DFT results

nickel monophosphide (NiP) in Cmcm, No. 63 by r2SCAN → unit cell volume (Z = 4) 101.9 Å³
Ta5Mo2 in C2/m, No. 12 by r2SCAN → cell volume 241.8 Å³, number of formula units Z 2
KTlNbCl6 in P-31c, No. 163 by r²SCAN+rVV10 → cell volume (Z = 2) 544.5 Å³
CdZnAsCl in R3m, No. 160 by PBEsol+D3(BJ) → cell volume (hexagonal axes) 306.3 Å³, number of formula units Z 3
ScGaO3 in R3c by PBEsol → volume of the unit cell (hexagonal axes, Z = 6) 317.3 Å³, volume per atom 10.58 Å³
Al7Ga in Fm-3m by PET-OMat-S (machine-learned potential) → volume of the unit cell 532.9 Å³, number of atoms in the cell 32, volume per atom 16.65 Å³
Sb3AlN2As2 in P3m1, No. 156 by HSE06 → unit cell volume 188.9 Å³, number of atoms in the cell 8, volume per atom 23.62 Å³
NaInSe2 in R-3m by HSE06 → cell volume (hexagonal axes) 289.6 Å³, number of formula units Z 3
YNb4N5 in R-3m by r2SCAN → cell volume (hexagonal axes) 339.0 Å³, number of atoms in the cell 30, volume per atom 11.30 Å³
BaRuFeS6 in P-6m2, No. 187 by HSE06 → cell volume 200.8 Å³, number of formula units Z 1
beryllium hexaaluminate (BeAl6O10) in P21/c, No. 14 by vdW-DF2 → conventional cell volume (136 atoms) 1251 Å³, volume per atom 9.200 Å³
Ga5P4Sb in Imm2, No. 44 by GFN1-xTB (tight binding) → cell volume 471.9 Å³, number of formula units Z 2, volume per atom 23.60 Å³